Calculated properties

Within DFT (LDA), Ca2 Li1 Si2 [C2/m, no. 12] (compare: mixture) is found to have a theoretical band gap in LDA of 0.00 eV.